Calculated properties

BiLa2 (I4/mmm, No. 139) | r²SCAN | volume of the conventional unit cell: 414.0 Å³ | number of atoms in the cell: 12
CuRh2Ta (Pmmm, No. 47) | HSE06 | cell volume: 57.10 Å³ | number of formula units Z: 1